{"compound": "MnGa2Se2S2", "space_group": "C2", "method": "DFT-r2SCAN", "splitting between the top valence band and the next same-spin band [eV]": 0.07}
{"compound": "U2MoWB8", "space_group": "Amm2, no. 38", "method": "DFT-r2SCAN", "remark": "doubtful", "spin polarisation near the Fermi level [%]": 26.16, "maximum atom-resolved spin moment [μ_B]": 1.730, "excess enthalpy over a mechanical mixture of Cmmm UMoB4 and Cmmm UWB4 [meV atom⁻¹]": -0.649}
{"compound": "Ag4SCl2", "space_group": "P21/m, no. 11", "method": "r2SCAN+rVV10 shifted to the HSE06 gap", "index of refraction at 589 nm almost perpendicular to the ab-plane": 2.54, "refractive index n_b at 589 nm": 2.58, "refractive index n at 9° from [100] (λ = 589 nm)": 2.93}
{"compound": "BaHfAs2", "space_group": "R-3m, no. 166", "system": "(11-20) face, film thickness 6.0 Å", "method": "mBEEF", "theoretical bandgap energy [eV]": 0.00}